First-principles data

Cu4SnPbTe6 (Cm)
functional: N12
cell volume: 693.7 Å³
number of formula units Z: 2

Cs2RbBiF6 (Fm-3m)
functional: DFT (r2SCAN)
conventional cell volume: 944.8 Å³
number of atoms in the cell: 40
volume per atom: 23.62 Å³

CsSc4As2Te3 (P-6m2)
functional: r²SCAN+rVV10
unit cell volume: 265.0 Å³
number of atoms in the cell: 10
volume per atom: 26.50 Å³

Be12SiB6 (Pmm2)
functional: DFT (r2SCAN)
unit-cell volume (Z = 1): 151.1 Å³
volume per atom: 7.950 Å³

SrAlSi2 (P-3m1)
functional: DFT (r2SCAN)
unit-cell volume: 183.3 Å³
number of atoms in the cell: 8

Ca2LaNbO6 (R-3)
functional: MACE-MPA-0+D3(BJ) (machine-learned potential)
unit-cell volume (hexagonal axes): 436.2 Å³
number of atoms in the cell: 30
volume per atom: 14.54 Å³

NiCu4 (R-3m)
functional: PET-OMat-S (machine-learned potential)
unit cell volume (hexagonal axes): 172.9 Å³
number of formula units Z: 3

RhPd3 (Pmmn)
functional: DFT-PBEsol
cell volume V (8 atoms): 115.4 Å³

Cu4ZnHgGe2S2Se6 (Cm)
functional: PET-OMAD-S (machine-learned potential)
volume of the conventional unit cell: 677.8 Å³
number of formula units Z: 2
volume per atom: 21.18 Å³

Pb2ZnSn3Se6 (C2/m)
functional: MACE-MPA-0 (machine-learned potential)
cell volume: 670.9 Å³
number of formula units Z: 2

Po2Te3 (P3m1)
functional: r²SCAN+rVV10
volume of the conventional unit cell: 530.5 Å³
number of formula units Z: 3

InAs
functional: DFT-PBEsol
volume of the unit cell: 226.0 Å³
number of formula units Z: 4
volume per atom: 28.26 Å³